Computed values

| formula | symmetry | system | method | result |
|---|---|---|---|---|
| AuGa2 with palladium occupying 2 out of 7 gold sites and zinc occupying 4 out of 14 gallium sites | - | - | r²SCAN | relative formation volume 3.68 %; formation energy -0.279 eV/atom; energy relative to the lowest-energy decomposition products 0.013 eV/atom |
| cubic Ba2As | Fm-3m | - | GGA-PBEsol | lowest q = 0 optical phonon frequency ν_opt (minus sign if imaginary) 75.69 1/cm; mean linear expansion coefficient α at room temperature 13.33 10⁻⁶/K; thermodynamic Grüneisen parameter γth at room temperature 1.084; constant-pressure heat capacity at room temperature 76.47 J/(mol K); entropy at 298.15 K 155.58 J/(mol K) |
| tetragonal Au2Ni | I4/mmm | - | r²SCAN | energy above the hull (EAH) 77 meV/atom; cohesive energy of the solid 3.76 eV atom⁻¹; Fermi-level density of states 0.51 per eV per atom; band value of the electronic specific heat coefficient 3.63 mJ/(mol K²); density 16.35 g/cc; ΔEf with SOC 0.064 eV atom⁻¹ |
| orthorhombic VMgF4 | Cmmm | - | r²SCAN+U | isochoric heat capacity CV at T = 50 K 14.4 J/(mol K); isochoric heat capacity CV at T = 100 K 49.8 J/(mol K); isochoric heat capacity CV at T = 200 K 100.2 J/(mol K); isochoric heat capacity CV at T = 298 K 123.0 J/(mol K); isochoric heat capacity CV at T = 600 K 142.2 J/(mol K); isochoric heat capacity CV at T = 1000 K 147.0 J/(mol K) |
| monoclinic In2Zn3Ag8 | P2/m | - | r²SCAN | energy above the hull (EAH) 74 meV/atom; cohesive energy of the solid 2.45 eV atom⁻¹; Fermi-level density of states 0.30 per eV per atom; band value of the electronic specific heat coefficient 9.1 mJ/(mol K²); density 9.20 g/cc |
| monoclinic CrCoTe2 | P2_1/c | - | r²SCAN+rVV10 | energy above the hull (EAH) 135 meV/atom; cohesive energy of the solid 3.62 eV atom⁻¹; Fermi-level density of states 0.14 per eV per atom; band value of the electronic specific heat coefficient 1.36 mJ/(mol K²); density 6.37 g/cc; ΔEf with SOC -0.178 eV atom⁻¹ |
| monoclinic Ga3Pd2Sr2 | C2/m | - | r²SCAN | energy above the hull (EAH) 77 meV/atom; cohesive energy of the solid 3.54 eV atom⁻¹; Fermi-level density of states 0.40 per eV per atom; band value of the electronic specific heat coefficient 6.58 mJ/(mol K²); density 5.96 g/cc |
| tetragonal NiW4Ta5 | P4/mmm | - | PBEsol+DMFT | coefficient of the T-linear term in the electronic heat capacity 22.52 mJ/(mol K²) |
| cubic Ir4AlSc3 | Im-3m | - | PET-OMAD-S (machine-learned potential) | mean linear expansion coefficient α at room temperature 7.937 10⁻⁶/K; thermodynamic Grüneisen parameter γth at room temperature 1.757; constant-pressure heat capacity at room temperature 186.16 J/(mol K); entropy at 298.15 K 240.88 J/(mol K) |
| orthorhombic Cu3Zr3Hf2 | Immm | - | r²SCAN | energy above the hull (EAH) 88 meV/atom; cohesive energy of the solid 5.24 eV atom⁻¹; Fermi-level density of states 0.76 per eV per atom; band value of the electronic specific heat coefficient 14.40 mJ/(mol K²); density 9.16 g/cc; ΔEf with SOC -0.062 eV atom⁻¹ |
| tetragonal PdMn3Ti4 | P4/mmm | -1.6% [110] uniaxial strain | PBEsol+DMFT | coefficient of the T-linear term in the electronic heat capacity 27.824 mJ/(mol K²) |
| tetragonal Ga2InCdSr | I-4m2 | - | r²SCAN | energy above the hull (EAH) 0.0 meV/atom; cohesive energy of the solid 2.63 eV atom⁻¹; Fermi-level density of states 0.23 per eV per atom; band value of the electronic specific heat coefficient 2.70 mJ/(mol K²); density 6.35 g/cc |